crystal & space group & functional & remark & result \\
\hline
WHf$_6$Sb$_2$ & P$\bar{6}$2m & r2SCAN meta-GGA & - & unit cell volume (9 atoms) 193.0 Å³ \\
Ba$_2$NF & R$\bar{3}$m & r2SCAN meta-GGA & - & volume of the conventional unit cell (hexagonal axes, 12 atoms) 275.2 Å³ \\
BiAgSr$_2$ & Fm$\bar{3}$m & r2SCAN meta-GGA & - & unit cell volume 518.7 Å³; number of atoms in the cell 16 \\
SnPb$_2$S$_3$ & P$\bar{3}$m1 & LAK & - & unit cell volume 165.0 Å³; number of formula units Z 1 \\
CaCsCl$_3$ & P4/mbm & GGA-PBEsol & - & unit cell volume (Z = 2) 306.2 Å³ \\
LaSc7 & Fm-3m & r2SCAN meta-GGA & - & unit cell volume (Z = 4) 838.4 Å³ \\
Pb$_2$SiC & R3m & MACE-MPA-0 (machine-learned potential) & doubtful: it relaxed to a cell whose proportions differ from the given one's by over 8% & unit cell volume (hexagonal axes, 12 atoms) 312.0 Å³ \\
Sn$_4$Mn & I4/mmm & r2SCAN meta-GGA & - & unit cell volume 256.2 Å³; number of formula units Z 2 \\
Ra2SrCl6 & P-62m & r2SCAN+rVV10 & - & volume of the conventional unit cell 258.4 Å³; number of formula units Z 1 \\
CdS & P42/mnm & r2SCAN meta-GGA & - & cell volume (8 atoms) 213.3 Å³ \\
Cu$_4$LuLa & P6/mmm & r2SCAN meta-GGA & - & cell volume V 112.6 Å³; number of atoms in the cell 6 \\
Ni3Sn-type SnMn$_3$ & - & GGA-PBEsol & - & unit-cell volume (8 atoms) 105.9 Å³ \\